Simulation summary

Ba2 F6 O1 Ti1 [No. 9]
functional: a learned potential, harmonic, at constant volume, without any electrons' part, on a structure that the potential relaxed and DFT didn't
harmonic vibrational heat capacity at T = 298 K using a machine-learning force field (MLFF): 213 J/(mol K)

Sc2RhIrIn4 [Amm2]
functional: r²SCAN
ΔE_hull: 57 meV per atom
E_coh: 4.38 eV per atom
total density of states (TDOS) at EF: 0.48 per eV per atom
band value of the electronic specific heat coefficient: 9.12 mJ/(mol K²)
calculated density: 8.62 g/cm³
spin-orbit-corrected formation energy per atom: -0.601 eV per atom

In15 O24 Sn1 [No. 5]
functional: r²SCAN
ΔE_hull: 5 meV per atom
E_coh: 4.52 eV per atom
total density of states (TDOS) at EF: 0.03 per eV per atom
band value of the electronic specific heat coefficient: 2.8 mJ/(mol K²)
calculated density: 7.01 g/cm³
spin-orbit-corrected formation energy per atom: -1.832 eV per atom

Hf2ZrP2 [P4/mbm]
functional: r²SCAN
ΔE_hull: 87 meV per atom
E_coh: 6.26 eV per atom
total density of states (TDOS) at EF: 0.34 per eV per atom
band value of the electronic specific heat coefficient: 4.05 mJ/(mol K²)
calculated density: 9.73 g/cm³
spin-orbit-corrected formation energy per atom: -1.220 eV per atom